Computed values

At the r2SCAN+rVV10 level, amorphous 71.8TiO₂-28.2Nb₂O₅ (mol%) (remark: a learned potential made the glass) shows a vibrational entropy at 300 K of 2.19 k_B per atom and a zero-point energy of 73.4 meV/atom.